Simulation summary

According to HSE06, MnGa2Al6 (P-62m) (+1% uniaxial strain along [0001]) has a calculated band gap Eg of 0.00 eV.